Calculated properties

intermetallic Ru3CuAl4 (space group P4/mmm) / r2SCAN meta-GGA / conventional cell volume (Z = 1) 105.4 Å³ / volume per atom 13.17 Å³
D019 YAl3 (space group P6_3/mmc) / DFT (PBEsol) / unit cell volume 153.5 Å³ / number of atoms in the cell 8
cesium thallium iodide Cs2TlI4 (space group I4/mmm) / r²SCAN+rVV10 / unit cell volume (14 atoms) 701.3 Å³
RbLiBr2 (space group Immm) / HSE06 hybrid DFT / unit cell volume 513.7 Å³ / number of atoms in the cell 16